[r2SCAN] ordered Hf0.5Zr0.5O2 (Pc, no. 7), Hf-site Sr, chemically ordered alloy (remark: the host may rearrange around Sr_Hf(+1)): (0/+1) CTL above the VBM = 0.04 eV
[PBE0] ZrSiO4 (I41/amd, no. 141), O-site N (remark: N_O(+5) can rearrange into a lower defect; N_O(+5) may not be converged; the host may rearrange around N_O(+4); the host may rearrange around N_O(+5)): (+4/+5) CTL above the VBM = 1.18 eV
[HSE06] beta-CaB4O7, B-site Be, on the 4b lattice site at 0.25, 0.82, 0.02 (remark: further charges may be stable): (-1/0) CTL above the VBM = 0.96 eV, (-1/0) CTL below the CBM = 7.63 eV
[r2SCAN with HSE06 band edges] Sr3B2S6 (C2/c, no. 15), Sr-site Mn, frac. coords [0.16, 0.49, 0.59], Wyckoff symbol 8f: (-1/0) CTL above the VBM = 2.38 eV, (-1/0) CTL below the CBM = 0.92 eV, (-2/-1) CTL above the VBM = 3.13 eV, (-2/-1) CTL below the CBM = 0.17 eV